Calculated properties

Cd4TeSeS2 [I-42m] by HSE06 + SOC -> σaa/τ at zero doping and T = 900 K 0.00055 ×10¹⁸ per Ω m s, σcc/τ at zero doping and T = 900 K 0.00054 ×10¹⁸ per Ω m s
C [Fd-3m] by r²SCAN -> E_f 0.11 eV atom⁻¹ [measured: formation enthalpy 1.895 kJ/mol, or 0.01964 eV/atom (diamond, 298 K, relative to graphite)]
Rb3Mg2USe6 [C2/m] by r2SCAN+rVV10 -> effective electron mass in the b direction 5.0 m₀, me*[100] 7.8 m₀, me* (⊥ ab) 21 m₀
ScCoSn [Pnma] by PBEsol+DMFT at 600 K with a fixed double counting -> relative DMFT spectral weight of the magnetic ions at the poorer gap edge (taken as 0 for no gap or a gap set by a wide band) 0.00 %
ordered Sc0.5In0.5N [R3m] by r²SCAN -> electron band mass 0.22 m₀
RhAl5 [I4/mcm] by GGA-PBEsol -> D(E) averaged from about 0.4 eV below to about 0.4 eV above EF 0.339 states/eV per atom
PbMgMn2F8 [Cmmm] by r2SCAN+U -> a-axis hole effective mass 2.5 m₀, effective mass of holes in the b direction 25 m₀, effective mass of holes in the c direction 37 m₀
MoAu5 [P2/m] by r2SCAN+D3(BJ) -> D(E) averaged from about 0.4 eV below to about 0.4 eV above EF 0.493 states/eV per atom, spin polarization P close to the Fermi level 5.82 %, largest local spin magnetic moment μ_spin 2.502 μ_B
Pd8In2Ge [Immm] by r²SCAN -> interband ε2 at 3 eV 9.2, interband ε2 at 5 eV 5.3
Ba4Lu6O13 [Iba2] by HSE -> calculated lowest direct bandgap 3.79 eV, calculated band gap with SOC 3.71 eV, calculated min. direct gap (incl. SOC) 3.71 eV
ZrAl2Ge [I4/mmm] by PET-OMAD-S (machine-learned potential) -> modulus of rigidity (Hill average) 67.91 GPa, VRH Young's modulus 167.6 GPa, elastic stiffness constant C11 197.4 GPa, elastic stiffness constant C12 112.2 GPa, elastic stiffness constant C13 34.94 GPa, elastic stiffness constant C33 197.9 GPa
TlGdMnSe3 [Cmcm] by HSE -> calculated lowest direct bandgap 2.56 eV, calculated band gap with SOC 2.40 eV
AgSnO(PO4) [C2/c], Sn_{Ag} by HSE (remark: further charges may be stable) -> donor level (1+/0) above Ev 3.14 eV, donor level (1+/0) below Ec 0.06 eV
delta-GaSe [P6_3mc], Sb_{Se}, growth environment in which the defect forms most readily, lattice site 2b (1/3, 2/3, 0.61) by r2SCAN+rVV10 with HSE06 band edges -> midgap formation energy 0.71 eV
Ta5AlC2 [P-6m2] by PET-OMAD-S (machine-learned potential) -> modulus of rigidity (Hill average) 47.82 GPa, VRH Young's modulus 133.0 GPa, elastic stiffness constant C11 286.4 GPa, elastic stiffness constant C12 193.1 GPa, elastic stiffness constant C13 123.5 GPa, elastic stiffness constant C33 363.6 GPa
Co3Ni4Pt [P2/m] by PBEsol+DMFT -> maximum long-time d-shell magnetic moment in the paramagnetic phase 1.118 μ_B, largest instantaneous d-shell moment m_inst 1.713 μ_B, QP mass enhancement 2.526
BaSnF6(11-20) (R-3) with a PdSb2(100) (Pa-3) overlayer by r2SCAN+rVV10 (remark: this method failed a lab check: work of separation) -> interface separation energy 0.234 J/m²
ThRh2Cd [P4/mmm] by r²SCAN -> interband ε2 at 0.5 eV 17, interband ε2 at 0.75 eV 21, interband ε2 at 1 eV 20, interband ε2 at 1.25 eV 22, interband ε2 at 1.5 eV 23, interband ε2 at 2 eV 27
Mg2CdZn2Te5 [I-4m2], F_{Te}, Wyck. 4f, x/a = 0, y/b = 0.5, z/c = 0.65 by r2SCAN+rVV10 with HSE06 band edges -> transition level (1+/1-) above Ev 1.65 eV, transition level (1+/1-) below Ec 0.68 eV
SrCoGa5 [P4/mmm] by r²SCAN -> reflectance (λ = 450 nm) 65 %, reflectance (λ = 550 nm) 65 %, reflectance (λ = 633 nm) 64 %, reflectance (λ = 650 nm) 63 %
ErRh3Si2 [Imma] by r²SCAN -> elastic stiffness C44 116 GPa, elastic stiffness C55 87.8 GPa, elastic stiffness C66 82.8 GPa
InTa3O9 [Pnma] by r2SCAN shifted to the HSE06 gap -> long-wavelength refractive index 2.22, high-frequency relative permittivity 4.93, refractive index at 589 nm 2.28, long-wavelength Δn 0.085, birefringence Δn at 589 nm 0.099, Abbe's number 28
Zr3Ga2Ge3Te [Pmmn] by r²SCAN -> bulk modulus B 88 GPa
ordered AlP0.8Sb0.2 [R3m], ε_biax = +1% in the (0001) plane by r²SCAN -> calculated energy band gap 0.36 eV